First-principles data

Formula, Space group, Method, Result
Pd3Zn, I4/mmm, r²SCAN, volume of the conventional unit cell 116.3 Å³; number of formula units Z 2
Cs3Rh2O6, R-3, r²SCAN, cell volume (hexagonal axes) 1290 Å³; number of atoms in the cell 66; volume per atom 19.54 Å³
Sr4HgCdGe2, R-3m, PET-MAD-S 1.6 (machine-learned potential), volume of the conventional unit cell (hexagonal axes) 722.3 Å³; number of formula units Z 3
NaLi2PdF8, P2/m, r²SCAN, unit cell volume (12 atoms) 139.8 Å³; volume per atom 11.65 Å³
Ca4Au3Sb, I4/mmm, LDA, unit cell volume (Z = 2) 366.9 Å³
Ga6NP2As3, P3m1, GFN1-xTB (tight binding), conventional cell volume (12 atoms) 259.6 Å³
Sn2Te3, P-3m1, LDA, volume of the unit cell (5 atoms) 154.2 Å³
CaLaAgSe3, P21/m, LDA, cell volume 294.1 Å³; number of formula units Z 2; volume per atom 24.51 Å³
Ag12Sn3Sb, Fmm2, GGA-PBEsol, unit cell volume (64 atoms) 1169 Å³; volume per atom 18.26 Å³
Nb4Si3GeSe4, I-42m, r2SCAN+D3(BJ), conventional cell volume 441.4 Å³; number of atoms in the cell 24
Na2AgI4, P-1, r²SCAN, cell volume (Z = 1) 260.0 Å³
TlScP2S7, C2, r2SCAN+rVV10, unit cell volume 528.0 Å³; number of atoms in the cell 22; volume per atom 24.00 Å³
CuIn31P31At, R3m, r2SCAN+rVV10, "cell volume V (hexagonal axes, 192 atoms) 4915 Å³"
RbMgH2Cl, P4/mmm, LDA, conventional cell volume (5 atoms) 87.17 Å³
ScRhAg2, I4/mmm, GGA-PBEsol, volume of the conventional unit cell 129.8 Å³; number of formula units Z 2
CdZn3S4, Pmn21, HSE06, unit-cell volume 339.7 Å³; number of formula units Z 2; volume per atom 21.23 Å³